{"compound": "Ti₂Pd₃", "space_group": "#63", "method": "r2SCAN", "unit cell volume [Å³]": 308.6, "number of formula units Z": 4}
{"compound": "CrVO₄", "space_group": "#109", "method": "HSE06", "unit cell volume [Å³]": 233.0, "number of atoms in the cell": 24}
{"compound": "Mg2GeSiAs4", "space_group": "I-4", "method": "r2SCAN", "unit cell volume [Å³]": 383.8, "number of atoms in the cell": 16}
{"compound": "HfMo5", "space_group": "Cmmm", "method": "r2SCAN", "unit cell volume (Z = 2) [Å³]": 196.0}